Computed values

compound	space group	functional	DOS at the Fermi level [per eV per atom]
NiCu5Zn4	P4/mmm, no. 123	r²SCAN	0.31
CaPdCu2Ga4	R-3m	r²SCAN	0.31
La8CoIrAu2	P2/m, no. 10	r²SCAN	1.12
CrN	I4/m	r²SCAN	0.48